Computed values

Q: What does r2SCAN+rVV10 give for CsNiPaTe3 [#11]?
A: The m(Ni) is -0.19 μ_B and the m(Pa) is 0.27 μ_B.

Q: What does r2SCAN meta-GGA give for CsPdP4O12 [P21]?
A: The m(Pd) is 0.62 μ_B.

Q: What does r2SCAN meta-GGA give for GdCuZn2 [#63]?
A: The m(Gd) is 7.13 μ_B.

Task: estimate the r2SCAN meta-GGA result for SrMg3Cu [Pm-3m].
Answer: m(Sr) 0.14 μ_B and m(Cu) 0.03 μ_B

Q: What does r2SCAN+U give for GdCoTeO6 [P-31c]?
A: The m(Gd) is 6.87 μ_B.

Task: estimate the r2SCAN meta-GGA result for RbEuP4O12 [#14].
Answer: m(Eu) 5.93 μ_B

Q: What does r2SCAN+rVV10 give for La3AlTiSe7 [P63]?
A: The m(La) is 0.04 μ_B and the m(Ti) is 1.32 μ_B.

Task: estimate the r2SCAN meta-GGA result for VMnRu2 [#123].
Answer: m(V) 0.21 μ_B, m(Mn) 3.50 μ_B and m(Ru) 0.05 μ_B

Task: estimate the r2SCAN meta-GGA result for Zr5MnRu4 [#123].
Answer: m(Mn) 3.43 μ_B

Q: What does r2SCAN+U give for SrCa7Mn7CrO21 [#1]?
A: The m(Cr) is 1.46 μ_B.

Task: estimate the r2SCAN+U+rVV10 result for NiF4 [C2/m].
Answer: m(Ni) 1.75 μ_B

Task: estimate the r2SCAN+rVV10 result for K2PaNpTe4 [#10].
Answer: m(Pa) 1.46 μ_B and m(Np) 3.92 μ_B